Simulation summary

CaBi6V4O20 [P-1], Co on V's site, site 2i at 0.34 0.38 0.25, in the growth that favours it most by r2SCAN with HSE06 band edges → formation energy with Fermi level at valence band top (charge +2) 0.80 eV, formation energy with Fermi level at valence band top (charge +1) 1.34 eV, formation energy with Fermi level at valence band top (charge 0) 2.10 eV, formation energy with Fermi level at valence band top (charge -1) 3.30 eV, formation energy with Fermi level at valence band top (charge -2) 5.47 eV, formation energy with Fermi level at valence band top (charge -3) 8.31 eV
cubic ordered Mg0.125Zn0.875Se [#216], Va_Mg, in the growth limit that most favours this defect by r2SCAN with HSE06 band edges (remark: further charges may be stable) → formation energy with Fermi level at valence band top (charge +2) 1.45 eV, formation energy with Fermi level at valence band top (charge 0) 2.21 eV, formation energy with Fermi level at valence band top (charge -1) 2.53 eV, formation energy with Fermi level at valence band top (charge -2) 3.62 eV
orthorhombic Mg3WN4 [#31], N_i, in the growth limit that most favours this defect by r2SCAN with HSE06 band edges (remark: further charges may be stable) → formation energy with Fermi level at valence band top (charge -3) 14.87 eV
1T-ZrSe2 [#164], Ta_Zr, in the growth limit that most favours this defect by r2SCAN+rVV10 with HSE06 band edges → formation energy with Fermi level at valence band top (charge +1) -0.22 eV, formation energy with Fermi level at valence band top (charge 0) 0.49 eV, formation energy with Fermi level at valence band top (charge -1) 1.56 eV
ZnO [P63mc], Zn vacancy, site 2b at 1/3 2/3 0.83, in the growth that favours it most by r2SCAN with HSE06 band edges (remark: further charges may be stable) → formation energy with Fermi level at valence band top (charge +2) 4.26 eV, formation energy with Fermi level at valence band top (charge +1) 4.81 eV, formation energy with Fermi level at valence band top (charge 0) 4.78 eV, formation energy with Fermi level at valence band top (charge -1) 5.01 eV, formation energy with Fermi level at valence band top (charge -2) 6.71 eV
w-BN, B_N, in the growth limit that most favours this defect by r2SCAN with HSE06 band edges → formation energy with Fermi level at valence band top (charge +2) 3.73 eV, formation energy with Fermi level at valence band top (charge +1) 4.10 eV, formation energy with Fermi level at valence band top (charge 0) 5.55 eV, formation energy with Fermi level at valence band top (charge -1) 7.89 eV, formation energy with Fermi level at valence band top (charge -2) 11.82 eV
ScSbSe3 [P21/m], interstitial Se, in the growth that favours it most by r2SCAN+rVV10 with HSE06 band edges (remark: further charges may be stable) → formation energy with Fermi level at valence band top (charge 0) 1.11 eV, formation energy with Fermi level at valence band top (charge -2) 2.51 eV
layered LiNbO2, F_O, in the growth limit that most favours this defect by r2SCAN with HSE06 band edges (remark: further charges may be stable) → formation energy with Fermi level at valence band top (charge 0) 2.28 eV, formation energy with Fermi level at valence band top (charge -1) 3.79 eV
SrMg2Sb2 [P-3m1], interstitial Mg, in the growth that favours it most by r2SCAN+rVV10 with HSE06 band edges (remark: further charges may be stable) → formation energy with Fermi level at valence band top (charge +2) -0.54 eV, formation energy with Fermi level at valence band top (charge +1) 0.29 eV, formation energy with Fermi level at valence band top (charge 0) 1.42 eV
tetragonal Cu2MgSnTe4 [#121], Sb_Sn, in the growth limit that most favours this defect by r2SCAN+rVV10 with HSE06 band edges → formation energy with Fermi level at valence band top (charge +1) 0.34 eV, formation energy with Fermi level at valence band top (charge 0) 0.75 eV, formation energy with Fermi level at valence band top (charge -1) 1.59 eV
monoclinic LiTa3O8 [#15], Mn_Li, in the growth limit that most favours this defect by r2SCAN with HSE06 band edges (remark: further charges may be stable) → formation energy with Fermi level at valence band top (charge +5) -9.38 eV, formation energy with Fermi level at valence band top (charge +4) -9.03 eV, formation energy with Fermi level at valence band top (charge +3) -8.65 eV, formation energy with Fermi level at valence band top (charge +2) -6.77 eV, formation energy with Fermi level at valence band top (charge +1) -4.39 eV
triclinic K3AlP2 [#2], Al_i, in the growth limit that most favours this defect by r2SCAN+rVV10 with HSE06 band edges → formation energy with Fermi level at valence band top (charge +1) 1.05 eV
monoclinic Sr2Zr3O8 [#12], Al_Zr, Wyckoff site 2a, (x, y, z) = (0, 0, 0), atomic chemical potentials minimizing the defect formation energy by r2SCAN with HSE06 band edges (remark: further charges may be stable) → formation energy with Fermi level at valence band top (charge +1) 0.86 eV, formation energy with Fermi level at valence band top (charge 0) 2.11 eV, formation energy with Fermi level at valence band top (charge -1) 3.52 eV
Cu2HfTe2Se [C2/m], Te vacancy, site 4i at 0.42 0 0.63, in the growth that favours it most by r2SCAN with HSE06 band edges → formation energy with Fermi level at valence band top (charge +2) 2.44 eV, formation energy with Fermi level at valence band top (charge +1) 2.77 eV, formation energy with Fermi level at valence band top (charge 0) 2.75 eV, formation energy with Fermi level at valence band top (charge -1) 3.95 eV
orthorhombic MgHf2O5 [#63], F_O, at (0, 0.05, 0.11), Wyckoff 8f, defect E_form minimized over allowed chemical potentials by r2SCAN with HSE06 band edges → formation energy with Fermi level at valence band top (charge +1) -4.20 eV, formation energy with Fermi level at valence band top (charge -1) 7.31 eV
wurtzite-stannite Cu2ZnSnS4, Mg_Cu, in the growth limit that most favours this defect by r2SCAN with HSE06 band edges (remark: further charges may be stable) → formation energy with Fermi level at valence band top (charge +1) -0.08 eV
Y2TeSe2 [Immm], Y vacancy, in the growth that favours it most by r2SCAN+rVV10 with HSE06 band edges → formation energy with Fermi level at valence band top (charge -3) 6.01 eV
tetragonal MgBeSn2P4 [#82], Al_Sn, 2b position, fractional coordinates 0, 0, 0.5, optimal growth conditions for forming the defect by r2SCAN with HSE06 band edges (remark: further charges may be stable) → formation energy with Fermi level at valence band top (charge 0) 1.29 eV, formation energy with Fermi level at valence band top (charge -1) 1.39 eV
trigonal Pd3P2S8 [#164], Va_Pd, in the growth limit that most favours this defect by r2SCAN+rVV10 with HSE06 band edges → formation energy with Fermi level at valence band top (charge -1) 2.58 eV, formation energy with Fermi level at valence band top (charge -2) 4.39 eV
InGa7O12 [P-1], Ga vacancy, site 2i at 0.16 0.67 0.05, in the growth that favours it most by r2SCAN with HSE06 band edges → formation energy with Fermi level at valence band top (charge +3) 1.99 eV, formation energy with Fermi level at valence band top (charge +2) 2.87 eV, formation energy with Fermi level at valence band top (charge +1) 4.16 eV, formation energy with Fermi level at valence band top (charge 0) 5.66 eV, formation energy with Fermi level at valence band top (charge -1) 7.93 eV, formation energy with Fermi level at valence band top (charge -2) 9.44 eV
cubic BaSnO3 [Pm-3m], K on Ba's site, in the growth that favours it most by r2SCAN with HSE06 band edges (remark: further charges may be stable) → formation energy with Fermi level at valence band top (charge +1) 2.25 eV, formation energy with Fermi level at valence band top (charge 0) 1.66 eV, formation energy with Fermi level at valence band top (charge -1) 2.17 eV
zircon-type YAsO4, O_i, in the growth limit that most favours this defect by r2SCAN with HSE06 band edges → formation energy with Fermi level at valence band top (charge +2) 1.65 eV, formation energy with Fermi level at valence band top (charge +1) 1.94 eV, formation energy with Fermi level at valence band top (charge 0) 3.29 eV, formation energy with Fermi level at valence band top (charge -1) 6.43 eV, formation energy with Fermi level at valence band top (charge -2) 9.78 eV
GaAlP2 [P-4m2], P vacancy, in the growth that favours it most by r2SCAN with HSE06 band edges (remark: further charges may be stable) → formation energy with Fermi level at valence band top (charge -3) 9.51 eV
rhombohedral CdInPS [#160], Mn_In, in the growth limit that most favours this defect by r2SCAN+rVV10 with HSE06 band edges (remark: further charges may be stable) → formation energy with Fermi level at valence band top (charge -1) 1.80 eV
SbPS4 [P-1], S vacancy, site 2i at 0.2 0.87 0.75, in the growth that favours it most by r2SCAN+rVV10 with HSE06 band edges (remark: further charges may be stable) → formation energy with Fermi level at valence band top (charge +2) -0.27 eV, formation energy with Fermi level at valence band top (charge +1) 0.75 eV, formation energy with Fermi level at valence band top (charge 0) 0.99 eV, formation energy with Fermi level at valence band top (charge -1) 3.07 eV, formation energy with Fermi level at valence band top (charge -2) 5.56 eV
trigonal Hf2N2S [#164], F_S, in the growth limit that most favours this defect by r2SCAN with HSE06 band edges → formation energy with Fermi level at valence band top (charge +1) -0.46 eV, formation energy with Fermi level at valence band top (charge 0) 1.29 eV
trigonal CsScMo2O8 [#164], Zr_Sc, in the growth limit that most favours this defect by r2SCAN with HSE06 band edges (remark: further charges may be stable) → formation energy with Fermi level at valence band top (charge +1) -3.41 eV, formation energy with Fermi level at valence band top (charge 0) 0.53 eV
CaMgSi [Pnma], La on Ca's site, in the growth that favours it most by r2SCAN with HSE06 band edges → formation energy with Fermi level at valence band top (charge +1) 0.06 eV, formation energy with Fermi level at valence band top (charge 0) 0.34 eV
monoclinic RuAsSe [#4], S_Se, Wyckoff site 2a, (x, y, z) = (0.16, 0.37, 0.57), atomic chemical potentials minimizing the defect formation energy by r2SCAN with HSE06 band edges → formation energy with Fermi level at valence band top (charge 0) 0.02 eV
orthorhombic AgAlP2S6 [#43], Va_P, in the growth limit that most favours this defect by r2SCAN with HSE06 band edges → formation energy with Fermi level at valence band top (charge +1) 1.41 eV, formation energy with Fermi level at valence band top (charge 0) 2.36 eV, formation energy with Fermi level at valence band top (charge -1) 4.04 eV
CaB4O7 [Pmn21], C on O's site, site 4b at 0.23 0.86 0.66, in the growth that favours it most by r2SCAN with HSE06 band edges (remark: further charges may be stable) → formation energy with Fermi level at valence band top (charge +4) -3.75 eV, formation energy with Fermi level at valence band top (charge +3) -1.74 eV, formation energy with Fermi level at valence band top (charge +2) -0.26 eV, formation energy with Fermi level at valence band top (charge +1) 1.78 eV, formation energy with Fermi level at valence band top (charge 0) 3.88 eV, formation energy with Fermi level at valence band top (charge -1) 6.87 eV
α-TiNBr [#59], Va_Ti, atomic chemical potentials pinned by the products of host decomposition by r2SCAN+rVV10 with HSE06 band edges → formation energy with Fermi level at valence band top (charge +3) 3.41 eV, formation energy with Fermi level at valence band top (charge +2) 3.43 eV, formation energy with Fermi level at valence band top (charge +1) 4.62 eV, formation energy with Fermi level at valence band top (charge 0) 5.78 eV, formation energy with Fermi level at valence band top (charge -1) 7.04 eV, formation energy with Fermi level at valence band top (charge -2) 8.25 eV